Se5 Sn1 Sr4 (I4, No. 79), (130) surface plane, top layer Se5 Sn1 Sr4, then Se5 Sn1 Sr4 by r2SCAN+rVV10 => directionally averaged tensile surface stress 0.7 N/m
P1 Sb3 Zr5 (P63/mcm, No. 193), (0001) surface plane, top layer a half layer of Zr2P, then Zr3Sb3 by r2SCAN => directionally averaged tensile surface stress 1.2 N/m
Mg3BN3 (P4/mmm), (110) surface, ending in Mg3BN3 over Mg3BN3 by r2SCAN => directionally averaged tensile surface stress 2.8 N/m
In1 La2 Ni2 (Pbam, No. 55), (100) surface plane, top layer La, then Ni by r2SCAN => directionally averaged tensile surface stress 0.7 N/m
La2Mg4PtAg (Amm2), (010) surface, ending in La2Mg4PtAg over La2Mg4PtAg by r2SCAN => directionally averaged tensile surface stress 0.5 N/m
Si1 Ti3 (P42/n, No. 86), (100) surface plane, top layer Ti, then Si and Ti by r2SCAN => directionally averaged tensile surface stress 1.1 N/m
Ca2 In1 Pd3 (R-3m, No. 166), (01-12) surface plane, top layer a half layer of PdIn, then Ca by r2SCAN => directionally averaged tensile surface stress 1.5 N/m
Cs1 O2 P1 S1 (P-1, No. 2), (010) surface plane, top layer S, then Cs by r2SCAN+rVV10 => directionally averaged tensile surface stress 0.2 N/m
Ga2 La1 Pt2 Y1 (P-3m1, No. 164), (01-12) surface plane, top layer Pt, then Ga by r2SCAN => directionally averaged tensile surface stress 1.3 N/m
kagome FeSn (P6/mmm), (10-10) surface, ending in half a plane of FeSn over Sn by r2SCAN => directionally averaged tensile surface stress 1.5 N/m
orthorhombic Fe3B (Pnma), (100) surface, ending in Fe over B by r2SCAN => directionally averaged tensile surface stress 2.0 N/m
In2 Pt1 Sr1 (Cmcm, No. 63), (100) surface plane, top layer In2 Pt1 Sr1, then In2 Pt1 Sr1 by r2SCAN => directionally averaged tensile surface stress 1.1 N/m
In3 Zr1 (I4/mmm, No. 139), (112) surface plane, top layer In3 Zr1, then In3 Zr1 by r2SCAN => directionally averaged tensile surface stress 1.4 N/m
Cr1 P1 Ta1 (Pnma, No. 62), (210) surface plane, top layer P, then Ta by r2SCAN => directionally averaged tensile surface stress 1.5 N/m
C4 Ti2 V3 (C2/m, No. 12), (101) surface plane, top layer V, then Ti2VC4 by r2SCAN => directionally averaged tensile surface stress 3.6 N/m
La4IrSe2S (P2/m), (100) surface, ending in half a plane of SeS over La by r2SCAN+rVV10 => directionally averaged tensile surface stress -0.6 N/m
Ba2 La2 Se5 (Cmce, No. 64), (001) surface plane, top layer a half layer of Ba2Se, then LaSe2 by r2SCAN+rVV10 => directionally averaged tensile surface stress 0.6 N/m
F4 Fe1 Zn1 (Cmmm, No. 65), (010) surface plane, top layer F, then ZnFeF2 by r2SCAN+U => directionally averaged tensile surface stress 0.6 N/m
Ca1 H6 K1 N3 (P21/c, No. 14), (001) surface plane, top layer H, then NH (out of NH3), 2 H (out of NH3), N and K by r2SCAN => directionally averaged tensile surface stress 0.3 N/m
Hf4NbC4 (I4/m), (001) surface, ending in Hf4NbC4 over Hf4NbC4 by r2SCAN => directionally averaged tensile surface stress 3.3 N/m
In4 Se1 Te3 (P2/c, No. 13), (010) surface plane, top layer In2Te2, then In2TeSe by r2SCAN+rVV10 => directionally averaged tensile surface stress 1.1 N/m
Al1 Ge1 Y1 (Cmcm, No. 63), (010) surface plane, top layer a half layer of Al, then Ge by r2SCAN => directionally averaged tensile surface stress 0.3 N/m
C18H32MnN2O8P2 (P-1, No. 2), (111) surface plane, top layer a half layer of H, then H by r2SCAN+rVV10 => directionally averaged tensile surface stress 0.0 N/m
Ag1 Ca1 O4 P1 (Cmcm, No. 63), (010) surface plane, top layer a half layer of O, then Ag by r2SCAN => directionally averaged tensile surface stress 1.9 N/m